Simulation summary

[DFT-r2SCAN] Sc₂CdO₄ (space group Fd-3m): unit cell volume = 728.6 Å³, number of formula units Z = 8
[PET-MAD-S 1.6 (machine-learned potential)] ScKFr₂Br₂Cl₄ (space group I4/mmm): cell volume (Z = 2) = 696.7 Å³, volume per atom = 34.83 Å³
[DFT-r2SCAN] CrGe (space group P2₁3): unit cell volume (Z = 4) = 117.4 Å³
[rVV10] Ac₃H₃I₂ClBr₃ (space group Cm): cell volume (24 atoms) = 712.0 Å³